Calculated properties

Formula & Space group & Theory & Result \\
\hline
Na3SeO4F & P-43m & WC & cell volume (Z = 1) 127.2 Å³ \\
tetragonal CaBeO$_{2}$ & I-42d & r2SCAN meta-GGA & volume of the unit cell (16 atoms) 161.8 Å³ \\